First-principles data

Ti2Mn12P7 (#174) | r2SCAN | net magnetic moment: 0.00 μB per formula unit
CaI2 (#164) | rev-vdW-DF2 | M_tot: 0.00 μB per formula unit